compound	symmetry	method	cell volume per atom [Å³/atom]
cubic neodymium palladium oxide Nd2Pd2O7	Fd-3m, No. 227	DFT (r2SCAN)	12.7